First-principles data

HISS predicts that hexagonal CrAl2 (P6/mmm, no. 191) has a cell volume of 39.68 Å³ and a number of atoms in the cell of 3.
PBEsol predicts that monoclinic BaYZn4 (C2/m, no. 12) has a cell volume of 273.4 Å³ and a number of atoms in the cell of 12.
LAK gives orthorhombic Ti3NbCo12 (Cmmm, no. 65) a cell volume of 378.3 Å³, a number of atoms in the cell of 32 and a volume per atom of 11.82 Å³.
PBEsol+SOC predicts that tetragonal MgTaRu2 (P4/mmm, no. 123) has a cell volume of 60.41 Å³ and a number of atoms in the cell of 4.
r2SCAN predicts that Pt2Pd2CoNi3 (C2/m) has a cell volume of 209.9 Å³ and a number of atoms in the cell of 16.
r2SCAN gives NbSe2 (Fd-3m) a cell volume (48 atoms) of 1083 Å³.
r2SCAN+rVV10 predicts that monoclinic Ag2ZnIn2S5 (Cm, no. 8) has a cell volume (20 atoms) of 462.6 Å³.
PBEsol gives KLiTe (Pnma) a cell volume (Z = 4) of 336.9 Å³.
SCAN+rVV10 predicts that hexagonal Mg2HgO3 (P-6m2, no. 187) has a cell volume of 160.5 Å³ and a number of formula units Z of 2.
LAK predicts that tetragonal InMn2Rh3 (P4/mmm, no. 123) has a cell volume (6 atoms) of 94.72 Å³.
SevenNet-l3i5 (machine-learned potential) gives orthorhombic CaSO4 (Pmn21, no. 31) a cell volume of 163.8 Å³, a number of atoms in the cell of 12 and a volume per atom of 13.65 Å³.
r2SCAN gives orthorhombic Mn5Fe (Cmmm, no. 65) a cell volume of 162.1 Å³ and a number of formula units Z of 2.
r2SCAN+rVV10 gives rhombohedral SnZnTe2 (R3m, no. 160) a cell volume (hexagonal axes) of 393.8 Å³ and a number of atoms in the cell of 12.
r2SCAN predicts that orthorhombic Co5Ir (Pmmn, no. 59) has a cell volume (12 atoms) of 139.6 Å³.
PBEsol predicts that orthorhombic FeCo6Ni5 (Immm, no. 71) has a cell volume of 251.2 Å³ and a number of formula units Z of 2.
r2SCAN gives Sc2V2GeSi (P4mm) a cell volume of 100.8 Å³, a number of formula units Z of 1 and a volume per atom of 16.79 Å³.
PBEsol gives tetragonal GdAgOSe (I41md, no. 109) a cell volume (16 atoms) of 303.6 Å³ and a volume per atom of 18.98 Å³.
BLYP gives triclinic Ba6Al4(B6O13)(B6O14)(BO3)2 (P-1, no. 2) a cell volume (Z = 2) of 1523 Å³.
r2SCAN+U+rVV10 gives BiNi2TiO6 (C2/m) a cell volume of 511.6 Å³ and a number of formula units Z of 4.
r2SCAN predicts that cubic LiPa3O8 (Pm-3m, no. 221) has a cell volume of 150.6 Å³, a number of formula units Z of 1 and a volume per atom of 12.55 Å³.
r2SCAN predicts that tetragonal SnGe3Si6 (I-4m2, no. 119) has a cell volume of 442.5 Å³ and a number of formula units Z of 2.
rigid-ion Morse (force field) gives monoclinic MgZn2O3 (Cc, no. 9) a cell volume (24 atoms) of 283.4 Å³.
HSE06 gives orthorhombic Rb5Au3O2 (Pbam, no. 55) a cell volume (Z = 2) of 619.6 Å³ and a volume per atom of 30.98 Å³.
rVV10 predicts that SnCdO2 (P4mm) has a cell volume (4 atoms) of 71.88 Å³.